compound, symmetry, theory, "unit cell volume (hexagonal axes, 15 atoms) [Å³]"
antimony sulfide, R-3m, PBE+D3(BJ), 353.9